DFT results

| compound | symmetry | method | result |
|---|---|---|---|
| Li$_4$Nb$_3$O$_{12}$Ta | R3 | DFT (r2SCAN) | average linear thermal expansion coefficient at 200 K 9.7 ppm/K; average linear thermal expansion coefficient at room temperature 12.2 ppm/K; average linear thermal expansion coefficient at 400 K 13.3 ppm/K; average linear thermal expansion coefficient at 500 K 13.9 ppm/K; average linear thermal expansion coefficient at 700 K 14.5 ppm/K; average linear thermal expansion coefficient at 1000 K 14.8 ppm/K |
| pyrophanite (MnO$_3$Ti) | - | r2SCAN+U | average linear thermal expansion coefficient at 1000 K 10.3 ppm/K; average linear thermal expansion coefficient at 1300 K 10.4 ppm/K |